Formula; Space group; Theory; Remark; Total spin moment [μB/formula unit]
V2AlZn5; C222; PBEsol; another spin order may be lower; 4.45
CaTm2Se4; Pnma; HSE06; 4f moments left out; 0.00
CoSnO3 (cobalt metastannate); R-3; r2SCAN+rVV10; other calculations of this phase find no net moment; 3.0
V2Co3Al; P4/mmm; HSE06; another spin order may be lower; 4.26
Ce2Cu2Cd; C2/m; r2SCAN; -; 0.00
Mn2Fe21B6; Fm-3m; r2SCAN; the magnetic order is undecided; 42.15
MnVSe2; P4/mmm; r2SCAN; -; 0.00
RhAu; I4_1/amd; WC; another spin order may be lower; 0.90